Simulation summary

Ta<sub>4</sub>NbMn<sub>5</sub> [P4/mmm, no. 123] was studied in r2SCAN meta-GGA, where its conventional cell volume equals 141.3 Å³ and its number of formula units Z equals 1.
ilmenite ZnSnO<sub>3</sub> was studied in HSE06 hybrid DFT, where its conventional cell volume (hexagonal axes, Z = 6) equals 342.6 Å³.
SrMgSbCl [P4/nmm, no. 129] was studied in r2SCAN+rVV10, where its conventional cell volume (Z = 2) equals 221.7 Å³.
TiWTaAl [F-43m, no. 216] was studied in AM05, where its conventional cell volume equals 254.9 Å³ and its number of atoms in the cell equals 16.
Within HISS, ZrAuAl5 [P4/mmm] is found to have a conventional cell volume of 123.4 Å³ and a number of formula units Z of 1.
Within DFT (PBEsol), LuAuTe2 [#166] is found to have a conventional cell volume (hexagonal axes) of 320.1 Å³ and a number of atoms in the cell of 12.
Within r2SCAN+U, Mn<sub>5</sub>H<sub>2</sub>F<sub>8</sub> [C2/m, no. 12] is found to have a conventional cell volume of 393.9 Å³ and a number of atoms in the cell of 30.
KLaTi<sub>2</sub>O<sub>6</sub> [Amm2, no. 38] was studied in SevenNet-0+D3(BJ) (machine-learned potential), where its conventional cell volume equals 239.8 Å³ and its number of atoms in the cell equals 20.